formula, space group, case, functional, remark, result
HgAl₄, "Pmmn, #59", -, r²SCAN, -, volume 17.9 Å³ per atom
La₂Yb₂Te₅, "P2₁/m, #11", -, r²SCAN+rVV10, the magnetic order is undecided, largest atomic moment 0.22 μB; magnetisation 0.01 T; size of the spin polarisation at Fermi level 79 %; lead of parallel spins over the best other order 0.0 meV per magnetic atom
Ba3SrGe2O8, P-3m1, holes, r²SCAN with spin–orbit coupling, "The holes are so heavy that they may hop rather than move in bands, which the calculation assumes", Seebeck coefficient at 600 K (doping 1e+18 per cm³) 851 μV/K; Seebeck coefficient at 600 K (doping 1e+19 per cm³) 652 μV/K; Seebeck coefficient at 600 K (doping 1e+20 per cm³) 455 μV/K; Seebeck coefficient at 600 K (doping 1e+21 per cm³) 261 μV/K
KTaₓNb₁₋ₓO₃ (x = 0.75)/SrHfO₃ heterostructure on SrHfO₃(001), -, -, a dielectric-dependent hybrid with spin–orbit coupling, this method failed a lab check: barrier for electrons, electron barrier from the first layer into the second 2.594 eV
Y₂OS₂, "P2₁/c, #14", T = 300 K, r²SCAN, -, frequency below which heat is carried in 100 nm grains (50%) 69 cm-1; frequency below which heat is carried in 100 nm grains (90%) 192 cm-1
CuHg₂AlS₄, "I-4, #82", "substitutional Sm on the Hg site, 2c (0, 0.5, 0.25)", HSE06, 4f levels left out, transition level above valence band (+1/0) 1.33 eV; transition level below conduction band (+1/0) 0.00 eV
La3InO6, Cmc21, -, r²SCAN+rVV10, -, bulk modulus 123 GPa
Ag₂Mo₂O₇, "P-1, #2", "substitutional Fe on the Mo site, Wyckoff position 2i (0.33, 0.32, 0.75)", r²SCAN with HSE06 band edges, -, transition level above valence band (-1/-2) 2.07 eV; transition level above valence band (-2/-3) 2.45 eV